Computed values

Formula; Symmetry; Functional; Result
ScCoTe; F-43m; DFT-PBE; conventional cell volume (Z = 4) 222.4 Å³
NiCoNb; Cmcm; optB88-vdW; "conventional cell volume (Z = 4) 156.2 Å³; volume per atom 13.02 Å³"
O1-lithium titanium disulfide; -; DFT-PBEsol; "conventional cell volume 61.01 Å³; number of formula units Z 1"
KLiAgF6; P-31c; DFT-PBEsol; "conventional cell volume 277.2 Å³; number of formula units Z 2; volume per atom 15.40 Å³"